Computed values

We ran r²SCAN on AlRh2Mg2 (Immm, no. 71) and found that its volume of the unit cell (Z = 2) is 165.0 Å³.